First-principles data

With revPBE, we obtain for Nb₂VN₃ (#71) (remark: another spin order may be lower) a total magnetic moment of 1.21 μB per formula unit. Calculations on YRuO₃ (#63) with r²SCAN yield a total magnetic moment of 0.00 μB per formula unit. With r²SCAN, we obtain for BaCO3 (P6322) a total magnetic moment of 0.00 μB per formula unit. With r²SCAN+U, we obtain for Tl₂MnO₃ (#15) a total magnetic moment of 0.00 μB per formula unit.